Calculated properties

Cd3PSb (Cmme); PET-OMAD-S (machine-learned potential); cell volume V: 514.6 Å³; number of atoms in the cell: 20
Li4CoTiO6 (C2); r2SCAN+U; cell volume V (Z = 2): 202.3 Å³; volume per atom: 8.430 Å³
CdAs2 (cadmium arsenide) (I4122); r2SCAN+rVV10; cell volume V (Z = 4): 298.8 Å³
intermetallic Ag6NiRh2Au3 (Cmmm); PET-OMat-S (machine-learned potential); cell volume V (24 atoms): 398.6 Å³
CsGdSeS (P2/m); DFT-PBEsol; cell volume V: 242.4 Å³; number of atoms in the cell: 8; volume per atom: 30.30 Å³
intermetallic CdAu2Al (P4/mmm); rMS-RPBEl; cell volume V (Z = 1): 70.32 Å³
intermetallic Lu3IrCo2 (P-3m1); DFT-PBEsol; cell volume V (Z = 2): 205.9 Å³
CaPd5P2 (calcium palladium phosphide) (Immm); DFT-r2SCAN; cell volume V: 262.9 Å³; number of formula units Z: 2
K2BeSe2 (potassium beryllium selenide) (Ibam); r2SCAN+rVV10; cell volume V (20 atoms): 523.2 Å³
Rb3Mg(PH2)2(PO4) (P-1); DFT-r2SCAN; cell volume V: 599.1 Å³; number of formula units Z: 2
SrScAgS3 (strontium scandium silver sulfide) (Cmcm); BLYP; cell volume V: 552.2 Å³; number of atoms in the cell: 24; volume per atom: 23.01 Å³
In4NAs3 (R3m); PET-OMat-S (machine-learned potential); cell volume V (hexagonal axes): 625.2 Å³; number of formula units Z: 3
intermetallic LaGa4Al2 (Immm); DFT-r2SCAN; cell volume V (Z = 2): 284.5 Å³
Mo2CSi (Pmm2); DFT-PBEsol; cell volume V: 50.48 Å³; number of formula units Z: 1
BaIn2S2Se2 (Cccm); DFT-r2SCAN; cell volume V (28 atoms): 850.3 Å³; volume per atom: 30.37 Å³
Sr5S4Se (C2/m); DFT-r2SCAN; cell volume V: 564.5 Å³; number of formula units Z: 2